First-principles data

Calculations on Zr5C4 (R-3m) with r2SCAN meta-GGA yield a minimum zirconium–carbon bond distance d_min of 2.25 Å.
Calculations on quadruple perovskite V4Mn3CaO12 with r2SCAN meta-GGA yield a minimum manganese–oxygen bond distance d_min of 1.95 Å, a minimum vanadium–oxygen bond distance d_min of 1.96 Å and a minimum calcium–oxygen bond distance d_min of 2.62 Å.
Calculations on Pd4VHf2As4 (Pm) with r2SCAN meta-GGA yield a minimum palladium–arsenic bond distance d_min of 2.46 Å, a minimum vanadium–arsenic bond distance d_min of 2.49 Å and a minimum hafnium–arsenic bond distance d_min of 2.73 Å.
Calculations on La3ON2 (P-3m1) with r2SCAN meta-GGA yield a minimum lanthanum–nitrogen bond distance d_min of 2.54 Å and a minimum lanthanum–oxygen bond distance d_min of 2.65 Å.
Calculations on Rh2Y2Si3 (Cmcm) with r2SCAN meta-GGA yield a minimum Si–Si interatomic distance of 2.36 Å, a minimum rhodium–silicon bond distance d_min of 2.42 Å and a minimum yttrium–silicon bond distance d_min of 2.90 Å.
Calculations on CdMnO3 (R-3) with r²SCAN+U yield a minimum manganese–oxygen bond distance d_min of 1.91 Å and a minimum cadmium–oxygen bond distance d_min of 2.18 Å.
Calculations on Ni3Th7 (P6_3mc) with r2SCAN meta-GGA yield a minimum thorium–nickel bond distance d_min of 2.83 Å.
With r2SCAN meta-GGA, we obtain for Ti5Ge (Cmmm) a minimum titanium–germanium bond distance d_min of 2.75 Å and a minimum Ti–Ti interatomic distance of 2.75 Å.
With r²SCAN+U, we obtain for Sr3Fe2MoO9 (C2/m) a minimum iron–oxygen bond distance d_min of 1.90 Å, a minimum molybdenum–oxygen bond distance d_min of 1.90 Å and a minimum strontium–oxygen bond distance d_min of 2.55 Å.
With r²SCAN+rVV10, we obtain for K3NpSe4 (P2/c) a minimum neptunium–selenium bond distance d_min of 2.70 Å and a minimum potassium–selenium bond distance d_min of 3.15 Å.
With r²SCAN+U, we obtain for Rb2KCrF6 (Fm-3m) a minimum chromium–fluorine bond distance d_min of 1.91 Å, a minimum potassium–fluorine bond distance d_min of 2.49 Å and a minimum rubidium–fluorine bond distance d_min of 3.13 Å.
Calculations on PdNbS2 (P6_3/mmc) with r2SCAN meta-GGA yield a minimum palladium–sulfur bond distance d_min of 2.29 Å and a minimum niobium–sulfur bond distance d_min of 2.46 Å.
With r²SCAN+U, we obtain for PuLaO5 (C2/c) a minimum plutonium–oxygen bond distance d_min of 1.85 Å and a minimum lanthanum–oxygen bond distance d_min of 2.41 Å.
With r²SCAN+U, we obtain for PdCoBa2O6 (C2/m) a minimum cobalt–oxygen bond distance d_min of 1.85 Å, a minimum palladium–oxygen bond distance d_min of 1.98 Å and a minimum barium–oxygen bond distance d_min of 2.82 Å.
Calculations on barite-type lead sulphate with r2SCAN meta-GGA yield a minimum sulfur–oxygen bond distance d_min of 1.46 Å and a minimum lead–oxygen bond distance d_min of 2.59 Å.
Calculations on Sn2RhY6 (P-62m) with r2SCAN meta-GGA yield a minimum yttrium–rhodium bond distance d_min of 2.88 Å and a minimum yttrium–tin bond distance d_min of 3.25 Å.
With r2SCAN meta-GGA, we obtain for Pt2NaK3O6 (C2/m) a minimum platinum–oxygen bond distance d_min of 2.07 Å, a minimum sodium–oxygen bond distance d_min of 2.26 Å and a minimum potassium–oxygen bond distance d_min of 2.56 Å.
Calculations on NiBa4I3 (P2/c) with r²SCAN+rVV10 yield a minimum barium–nickel bond distance d_min of 3.00 Å and a minimum barium–iodine bond distance d_min of 3.48 Å.
Calculations on VOTe (Pmmn) with r²SCAN+rVV10 yield a minimum vanadium–oxygen bond distance d_min of 1.96 Å and a minimum vanadium–tellurium bond distance d_min of 3.01 Å.
Calculations on Hg2KRbBr6 (R3) with r²SCAN+rVV10 yield a minimum mercury–bromine bond distance d_min of 2.77 Å, a minimum potassium–bromine bond distance d_min of 3.29 Å and a minimum rubidium–bromine bond distance d_min of 3.37 Å.
Calculations on Os2BaO6 (P-31m) with r2SCAN meta-GGA yield a minimum osmium–oxygen bond distance d_min of 1.96 Å and a minimum barium–oxygen bond distance d_min of 2.69 Å.
Calculations on AlTi4N3 (P63/mmc) with r2SCAN meta-GGA yield a minimum titanium–nitrogen bond distance d_min of 2.07 Å and a minimum aluminum–titanium bond distance d_min of 2.82 Å.
Calculations on SnRhSc (P-62m) with r2SCAN meta-GGA yield a minimum rhodium–tin bond distance d_min of 2.70 Å and a minimum scandium–rhodium bond distance d_min of 2.88 Å.
Calculations on cesium nickel tribromide (CsNiBr3) (P6_3/mmc) with r²SCAN+U+rVV10 yield a minimum nickel–bromine bond distance d_min of 2.57 Å and a minimum cesium–bromine bond distance d_min of 3.73 Å.
With r²SCAN+U, we obtain for SrBi2FeO6 (R3) a minimum iron–oxygen bond distance d_min of 2.01 Å, a minimum bismuth–oxygen bond distance d_min of 2.23 Å and a minimum strontium–oxygen bond distance d_min of 2.41 Å.
Calculations on CaZnAs2 (P4/nmm) with r2SCAN meta-GGA yield a minimum zinc–arsenic bond distance d_min of 2.55 Å, a minimum As–As interatomic distance of 2.80 Å and a minimum calcium–arsenic bond distance d_min of 3.06 Å.
Calculations on AIS (AgInS2) (R-3m) with r2SCAN meta-GGA yield a minimum silver–sulfur bond distance d_min of 2.35 Å and a minimum indium–sulfur bond distance d_min of 2.62 Å.
With r²SCAN+U+rVV10, we obtain for MnSrLi2Br6 (R3) a minimum lithium–bromine bond distance d_min of 2.62 Å, a minimum manganese–bromine bond distance d_min of 2.69 Å and a minimum strontium–bromine bond distance d_min of 2.98 Å.
Calculations on NH4BAsO4F (Cc) with r²SCAN+rVV10 yield a minimum nitrogen–hydrogen bond distance d_min of 1.02 Å, a minimum boron–fluorine bond distance d_min of 1.40 Å, a minimum boron–oxygen bond distance d_min of 1.46 Å and a minimum arsenic–oxygen bond distance d_min of 1.65 Å.
Calculations on Mo3Sr4O10 (Immm) with r²SCAN+U yield a minimum molybdenum–oxygen bond distance d_min of 1.95 Å and a minimum strontium–oxygen bond distance d_min of 2.42 Å.
Calculations on Nb2Mn4O9 (P-3c1) with r²SCAN+U yield a minimum niobium–oxygen bond distance d_min of 1.90 Å and a minimum manganese–oxygen bond distance d_min of 2.08 Å.
Calculations on C15H14InNOS (P-1) with r²SCAN+rVV10 yield a minimum hydrogen–carbon bond distance d_min of 1.08 Å, a minimum nitrogen–carbon bond distance d_min of 1.31 Å, a minimum carbon–oxygen bond distance d_min of 1.32 Å, a minimum C–C interatomic distance of 1.38 Å, a minimum carbon–sulfur bond distance d_min of 1.72 Å and a minimum indium–carbon bond distance d_min of 2.15 Å.